Computed values

Within r2SCAN, Na$_{3}$AuGe$_{4}$ (Pmmn, no. 59) is found to have a wavelength (dip in reflectance) of 510 nm and a reflectance (dip in reflectance) of 39 %. RbHg2 (Imma) was studied in r2SCAN, where its wavelength (dip in reflectance) equals 580 nm and its reflectance (dip in reflectance) equals 16 %. Mg5PtIn (P4/mmm) was studied in r2SCAN, where its wavelength (dip in reflectance) equals 490 nm and its reflectance (dip in reflectance) equals 65 %. Within r2SCAN, Sc$_{6}$IrP$_{2}$ (P-62m, no. 189) is found to have a wavelength (dip in reflectance) of 430 nm and a reflectance (dip in reflectance) of 32 %. Within r2SCAN, BaPtGe$_{2}$Si (I4mm, no. 107) is found to have a wavelength (dip in reflectance) of 540 nm and a reflectance (dip in reflectance) of 45 %. Within r2SCAN, YPd$_{2}$B$_{2}$C (I4/mmm, no. 139) is found to have a wavelength (dip in reflectance) of 490 nm and a reflectance (dip in reflectance) of 32 %. BaCuGe (P2$_{1}$3, no. 198) was studied in r2SCAN, where its wavelength (dip in reflectance) equals 650 nm and its reflectance (dip in reflectance) equals 44 %. Within r2SCAN, Ce$_{2}$AmO$_{6}$ (P-3m1, no. 164) is found to have a wavelength (dip in reflectance) of 620 nm and a reflectance (dip in reflectance) of 18 %. Within r2SCAN, YPtCu (P-6m2, no. 187) is found to have a wavelength (dip in reflectance) of 700 nm and a reflectance (dip in reflectance) of 46 %. Y5Pd2Sn (I4/mcm) was studied in r2SCAN, where its wavelength (dip in reflectance) equals 400 nm and its reflectance (dip in reflectance) equals 35 %. Within r2SCAN, Ba$_{2}$InGa$_{3}$Ge$_{4}$ (P-4m2, no. 115) is found to have a wavelength (dip in reflectance) of 580 nm and a reflectance (dip in reflectance) of 54 %. Cu$_{2}$IrIn (P4/mmm, no. 123) was studied in r2SCAN, where its wavelength (dip in reflectance) equals 510 nm and its reflectance (dip in reflectance) equals 47 %. Y$_{3}$RhPt$_{2}$Ga$_{2}$Sn (Amm2, no. 38) was studied in r2SCAN, where its wavelength (dip in reflectance) equals 710 nm and its reflectance (dip in reflectance) equals 40 %. Within r²SCAN+rVV10, Sr2Pd4SnBi3 (P-4m2) is found to have a wavelength (dip in reflectance) of 480 nm and a reflectance (dip in reflectance) of 27 %. Within r2SCAN, Ca$_{2}$Ag$_{6}$Al$_{3}$ (R-3c, no. 167) is found to have a wavelength (dip in reflectance) of 440 nm and a reflectance (dip in reflectance) of 52 %. Within r2SCAN, LaRuGa$_{6}$ (P4/mmm, no. 123) is found to have a wavelength (dip in reflectance) of 430 nm and a reflectance (dip in reflectance) of 50 %. Within r2SCAN, Cr$_{3}$Mn (Immm, no. 71) is found to have a wavelength (dip in reflectance) of 550 nm and a reflectance (dip in reflectance) of 40 %. RuSi (Immm, no. 71) was studied in r2SCAN, where its wavelength (dip in reflectance) equals 660 nm and its reflectance (dip in reflectance) equals 37 %. Within r²SCAN+rVV10, Cs3Ag2CdBr9 (P-3m1) is found to have a wavelength (dip in reflectance) of 560 nm and a reflectance (dip in reflectance) of 1 %. Within r2SCAN, BaSr$_{4}$Zn (P4/mmm, no. 123) is found to have a wavelength (dip in reflectance) of 730 nm and a reflectance (dip in reflectance) of 59 %. Within r²SCAN+rVV10, Ba$_{2}$AuS$_{3}$ (Immm, no. 71) is found to have a wavelength (dip in reflectance) of 550 nm and a reflectance (dip in reflectance) of 17 %. KRh$_{2}$SbAs (I4mm, no. 107) was studied in r2SCAN, where its wavelength (dip in reflectance) equals 400 nm and its reflectance (dip in reflectance) equals 35 %. Within r2SCAN, CaMg$_{2}$Au$_{4}$ (I4/mmm, no. 139) is found to have a wavelength (dip in reflectance) of 650 nm and a reflectance (dip in reflectance) of 58 %. Within r2SCAN, Sr$_{3}$Pd$_{2}$Si$_{4}$ (C2/m, no. 12) is found to have a wavelength (dip in reflectance) of 430 nm and a reflectance (dip in reflectance) of 34 %.